Q: What does r²SCAN give for Mg3Nb6O11 in P-3m1?
A: The theoretical Kane energy E<sub>P</sub> of the lowest direct interband transition is 0.04 eV.

Task: estimate the r2SCAN+rVV10 result for Sr2Cu2CoO2Se2 in I4/mmm (gap: HSE06, wavelength: 193, thickness: 500).
Answer: theoretical Kane energy E<sub>P</sub> of the lowest direct interband transition 1.18 eV